First-principles data

Within r2SCAN+U, Y2NiTiO6 [P21/c] is found to have a conventional cell volume of 224.8 Å³, a number of formula units Z of 2 and a volume per atom of 11.24 Å³. Within r2SCAN meta-GGA, ErLuNi [Pnma] is found to have a conventional cell volume of 260.6 Å³ and a number of atoms in the cell of 12. Al3O6Sb [R-3, No. 148] was studied in r2SCAN+rVV10, where its conventional cell volume (hexagonal axes, Z = 6) equals 670.2 Å³. Li3Mg2SbTe2 [P63mc] was studied in r2SCAN meta-GGA, where its cell volume (16 atoms) equals 424.5 Å³. Within r2SCAN meta-GGA, Mg6ZrO8 [Fm-3m] is found to have a cell volume V (Z = 4) of 631.1 Å³ and a volume per atom of 10.52 Å³. tantalum vanadium iron phosphide (TaV3Fe4P4) [Pm, No. 6] was studied in r2SCAN meta-GGA, where its unit-cell volume (Z = 1) equals 138.6 Å³. ZrSnS3 [Pnma] was studied in BLYP (remark: it relaxed far from the starting structure), where its unit cell volume (Z = 4) equals 664.8 Å³. Within WC, PdAgSn4 [P4/mmm] is found to have a unit cell volume (6 atoms) of 141.7 Å³ and a volume per atom of 23.61 Å³. MgO4SiZn [P2/m, No. 10] was studied in mBEEF, where its unit cell volume equals 127.5 Å³, its number of atoms in the cell equals 14 and its volume per atom equals 9.110 Å³. Within revPBE, hexagonal SeZn is found to have a unit cell volume of 96.96 Å³ and a number of atoms in the cell of 4. lanthanum thorium carbide (LaThC2) [R-3m, No. 166] was studied in r2SCAN meta-GGA, where its conventional cell volume (hexagonal axes, 12 atoms) equals 233.0 Å³. La2Mg3N4 [P-3m1] was studied in r2SCAN meta-GGA, where its volume of the conventional unit cell (54 atoms) equals 828.4 Å³. Within DFT-LDA, Br10CsP2Rb3 [Pmm2, No. 25] is found to have a unit-cell volume of 525.3 Å³ and a number of formula units Z of 1. rubidium lithium neptunium telluride (Rb2Li2NpTe4) [C2/m, No. 12] was studied in r2SCAN+rVV10, where its unit-cell volume (18 atoms) equals 598.0 Å³. scrutinyite-type O2Sn was studied in r2SCAN meta-GGA, where its volume of the conventional unit cell (12 atoms) equals 142.4 Å³. Fe3PdPtNi [P4mm] was studied in GGA-PBEsol (remark: not the ground state), where its unit cell volume equals 76.30 Å³, its number of formula units Z equals 1 and its volume per atom equals 12.72 Å³.